First-principles data

Li<sub>4</sub>InTcO<sub>6</sub> [C2, monoclinic]
functional: DFT-HSE06
theoretical direct band gap: 1.58 eV

YNi<sub>6</sub>Si<sub>4</sub> [P-6m2, hexagonal]
functional: DFT-r2SCAN
Y 4d orbital occupancy per atom: 2.4
band center ε_4d − E<sub>F</sub> of occupied Y states: -3.25 eV
Ni 3d orbital occupancy per atom: 8.9
band center ε_3d − E<sub>F</sub> of occupied Ni states: -2.57 eV
Si 3p orbital occupancy per atom: 3.0
band center ε_3p − E<sub>F</sub> of occupied Si states: -4.48 eV

CsLuS<sub>2</sub> [R-3m, rhombohedral]
functional: r2SCAN+rVV10
theoretical band gap: 2.33 eV

SrBi(BO<sub>3</sub>)<sub>2</sub> [C2/c, monoclinic]
functional: DFT-r2SCAN
remark: metallic, and in good metals electrons carry most of the heat
ratio of bulk to shear moduli (K/G): 2.61
longitudinal acoustic velocity: 5.13 km/s
shear wave velocity: 2.58 km/s
Debye sound velocity v<sub>D</sub>: 2.89 km/s
θ<sub>Debye</sub>: 364 K
κ<sub>min</sub>: 1.0 W/m-K

SrPd(SeO<sub>3</sub>)<sub>2</sub> [C2/c, monoclinic], temperature: 300 K
functional: DFT-r2SCAN
median group velocity of heat-carrying phonons along the direction of highest thermal conductivity: 1.7 km/s
median phonon lifetime (heat-carrying modes, κ<sub>max</sub> direction): 4.9 ps

Y<sub>5</sub>Si<sub>2</sub>Sb<sub>2</sub> [Cmce, orthorhombic]
functional: r2SCAN+rVV10
interband part of Im ε(ω) at a photon energy of 3 eV: 9.9
interband part of Im ε(ω) at a photon energy of 5 eV: 9.6

Ga3AlP2As2 [Pmm2], at 1.5 GPa
functional: r2SCAN+D3(BJ)
lowest zone-centre optic mode frequency (negative when imaginary): 73.49 1/cm
average ε<sub>∞</sub>: 9.417
polarization-averaged long-wavelength refractive index: 3.069

Ru2Al3 [I4/mmm], Mo substituting for Ru, 1 in 10
functional: v2-sregTM
DOS near E<sub>F</sub> (about ±0.4 eV): 0.316 states/eV per atom

cubic yttria, temperature: 300
functional: Boltzmann equation in r2SCAN
average lattice thermal conductivity at room temperature (r2SCAN): 13.3 W/m-K
minimum principal component of κ<sub>ph</sub>(300 K) from the BTE at the r²SCAN level: 13.30 W/m-K
ratio of largest to smallest principal lattice thermal conductivity at room temperature from the phonon Boltzmann equation at the r²SCAN level: 1.00
⟨Γ/ω⟩ (phonon BTE, r2SCAN, 300 K): 1.26 %
wave-like tunneling fraction of the lattice thermal conductivity at room temperature from the Boltzmann transport equation with r2SCAN: 6.66 %
lab value: thermal conductivity 13.5 W/(m K) (cubic, single crystal, 300 K)

La<sub>2</sub>Mg<sub>4</sub>RhIr [Amm2, orthorhombic]
functional: DFT-r2SCAN
electric field gradient V<sub>zz</sub> at Rh: 12.0 ×10²¹ V/m²
EFG asymmetry parameter η at the Rh site: 0.51

trirutile-type lithium hexafluorogermanate, Tm incorporated on the Li sublattice
functional: r2SCAN with HSE06 band edges
spectral width of the emission at room temperature (h⁺ capture, initial q = 0): 0.91 eV

GeNb<sub>3</sub>O<sub>6</sub> [P6<sub>3</sub>/mcm, hexagonal]
functional: DFT-r2SCAN
shear modulus: 58.1 GPa
Young's modulus (Y): 151 GPa
Poisson ratio: 0.30
theoretical density: 5.60 g/cm^3
incompressibility K: 116 GPa
universal anisotropic index: 6.6

FeTi2O5 [Cmcm], (100) surface, ending in half a plane of FeTi2O5 over FeTi2O5, from the bulk band edges
functional: r2SCAN+U
surface ionization potential: 5.14 eV

TaNb<sub>2</sub>Mo [P4/mmm, tetragonal]
functional: DFT-r2SCAN
theoretical band gap: 0.00 eV

La<sub>2</sub>Rh<sub>4</sub>AuSb<sub>3</sub> [P-4m2, tetragonal]
functional: DFT-r2SCAN
reflectance at a wavelength of 450 nm: 47 %
reflectance at a wavelength of 550 nm: 49 %
reflectance at a wavelength of 633 nm: 46 %
reflectance at a wavelength of 650 nm: 47 %

La<sub>8</sub>CoAg<sub>2</sub> [C2/m, monoclinic]
functional: DFT-r2SCAN
d ln μ/d ln V of the magnetic moment μ: 2.42
incompressibility K: 28.7 GPa

CsLiGa<sub>2</sub>Te<sub>2</sub>Se<sub>2</sub> [P2<sub>1</sub>/m, monoclinic]
functional: r2SCAN+rVV10
shear modulus: 11 GPa
Young's modulus (Y): 28 GPa

HoGaBr<sub>6</sub> [P-1, triclinic]
functional: r2SCAN+rVV10
volume: 32.1 Å^3/atom

Li2MgSnS4 [I-4]
functional: MACE-MPA-0 (machine-learned potential)
volume: 22.7 Å^3/atom

SrPdF<sub>6</sub> [Fm-3m, cubic]
functional: LDA (VWN)
theoretical E<sub>g</sub> (direct): 2.060 eV

YIn<sub>3</sub>S<sub>6</sub> [P2<sub>1</sub>/m, monoclinic], temperature: 300 K
functional: DFT-r2SCAN
median phonon mean free path for heat conduction: 20 nm
median v<sub>g</sub> of heat-carrying phonons: 2.2 km/s
κ-weighted median phonon relaxation time: 8.6 ps

NbMoSe3Te [P3m1]
functional: rSCAN
remark: doubtful: it includes the strain energy of another functional's geometry
heat of formation: -0.70 eV per atom

MgBeTi<sub>2</sub>V<sub>2</sub>O<sub>8</sub> [C222<sub>1</sub>, orthorhombic], gap: own, wavelength: 589, thickness: 30
functional: r2SCAN+U with independent particles and r2SCAN+U's gap, where absorption reaches 1 per μm
E(α = 1 μm⁻¹): 1.42 eV

Pu2SOF2 [P-4m2]
functional: DFT-PBEsol
largest atomic spin magnetic moment: 4.467 μB